Computed values

Formula  Space group  Theory  Effective mass of electrons [mₑ]
PaNpVO<sub>6</sub>  P-31c  DFT-r2SCAN  2.80